## LiBe2AlGe4S8Cl8 (Cc)
r2SCAN, harmonic, at constant volume results
harmonic heat capacity at 298 K by r2SCAN: 516 J/(mol K)

## BeHgPO4 (#33)
r2SCAN results
energy above hull: 6 meV/atom
cohesive energy: 4.88 eV/atom
states at Fermi level: 0.04 per eV per atom
unenhanced Sommerfeld coefficient: 0.63 mJ/(mol K²)
density: 5.93 g/cm³
formation energy with spin-orbit coupling: -2.160 eV/atom

## Al6CuPtCo (#99)
PBEsol+DMFT results
electronic heat capacity coefficient γ: 11.115 mJ/(mol K²)

## chalcopyrite silver aluminum selenide (AgAlSe2)
r2SCAN results
mean linear thermal expansion coefficient at 300 K: 5.700 10⁻⁶/K
mean Grüneisen parameter at 300 K: 0.651
heat capacity at constant pressure at 300 K: 92.68 J/(mol K)
entropy at 298.15 K: 151.12 J/(mol K)

## B2 ruthenium aluminide (RuAl) (#221)
PBEsol+DMFT results
electronic heat capacity coefficient γ: 4.586 mJ/(mol K²)

## Cr2MoSi6 (#21)
r2SCAN results
isochoric heat capacity (50 K): 9.0 J/(mol K)
isochoric heat capacity (100 K): 60.3 J/(mol K)
isochoric heat capacity (200 K): 147.6 J/(mol K)
isochoric heat capacity (298 K): 183.6 J/(mol K)
isochoric heat capacity (600 K): 213.3 J/(mol K)
isochoric heat capacity (1000 K): 220.5 J/(mol K)

## BaAsF5 (#2)
r2SCAN results
vibrational entropy (50 K): 25.9 J/(mol K)
vibrational entropy (100 K): 72.8 J/(mol K)
vibrational entropy (200 K): 151.9 J/(mol K)
vibrational entropy (298 K): 209.3 J/(mol K)
vibrational entropy (600 K): 322.7 J/(mol K)
vibrational entropy (1000 K): 410.2 J/(mol K)

## WNbSe4 (#6)
PBEsol+DMFT results
electronic heat capacity coefficient γ: 7.116 mJ/(mol K²)

## Ta3Am2FrO10 (#123)
r2SCAN results
energy above hull: 0.0 meV/atom
states at Fermi level: 0.23 per eV per atom
unenhanced Sommerfeld coefficient: 8.5 mJ/(mol K²)
density: 9.67 g/cm³
formation energy with spin-orbit coupling: -3.058 eV/atom

## Zn2SrGe2 (#12)
r2SCAN results
energy above hull: 0.0 meV/atom
cohesive energy: 2.92 eV/atom
states at Fermi level: 0.09 per eV per atom
unenhanced Sommerfeld coefficient: 1.10 mJ/(mol K²)
density: 5.97 g/cm³

## Ag2GeS3 (#36), element: Ag
r2SCAN, harmonic, at constant volume results
harmonic heat capacity at 298 K by r2SCAN: 137.4 J/(mol K)

## Ca2La2Co (P4/mmm)
r2SCAN results
energy above hull: 68 meV/atom
cohesive energy: 3.32 eV/atom
states at Fermi level: 0.88 per eV per atom
unenhanced Sommerfeld coefficient: 10.35 mJ/(mol K²)
density: 4.04 g/cm³

## Al2InSc2 (#127)
r2SCAN, quasi-harmonic to first order, at constant pressure, with the electrons' part, if any results
heat capacity at constant pressure at 300 K by r2SCAN: 118.0 J/(mol K)

## Sc5HfIn2 (Pbam)
r2SCAN results
energy above hull: 63 meV/atom
cohesive energy: 4.22 eV/atom
states at Fermi level: 0.69 per eV per atom
unenhanced Sommerfeld coefficient: 12.96 mJ/(mol K²)
density: 5.74 g/cm³
formation energy with spin-orbit coupling: -0.309 eV/atom

## Co2MoWP4 (#187)
r2SCAN results
energy above hull: 0.0 meV/atom
cohesive energy: 5.13 eV/atom
states at Fermi level: 0.46 per eV per atom
unenhanced Sommerfeld coefficient: 8.64 mJ/(mol K²)
density: 8.29 g/cm³
formation energy with spin-orbit coupling: -0.550 eV/atom

## ScYS3 (#62)
r2SCAN results
vibrational entropy (50 K): 10.0 J/(mol K)
vibrational entropy (100 K): 39.0 J/(mol K)
vibrational entropy (200 K): 98.0 J/(mol K)
vibrational entropy (298 K): 141.0 J/(mol K)
vibrational entropy (600 K): 224.0 J/(mol K)
vibrational entropy (1000 K): 286.5 J/(mol K)